Within PBEsol+SOC, HfNb$_{3}$ (P4/mmm, tetragonal) is found to have a calculated E$_{gap}$ of 0.00 eV.
Within r²SCAN+rVV10 with HSE06 band edges, KF (100) [Fm$\bar{3}$m] on a Cu$_{3}$TaS$_{4}$ (100) [P$\bar{4}$3m] substrate is found to have a valence band step from the substrate to the film of -3.04 eV and a conduction band step from the substrate to the film of 2.52 eV.
Within r²SCAN, HoPtAl (Pnma, orthorhombic) is found to have a spectral reflectance R(λ) at 450 nm of 50 %, a spectral reflectance R(λ) at 550 nm of 50 %, a spectral reflectance R(λ) at 633 nm of 56 % and a spectral reflectance R(λ) at 650 nm of 57 %.
Within EAM (force field), Au2Pb (Fd-3m) (-1.5% biaxial strain in the (001) plane, other dimensions held) is found to have a lowest Γ-point phonon frequency excluding acoustic modes (imaginary reported as negative) of 46.83 cm⁻¹.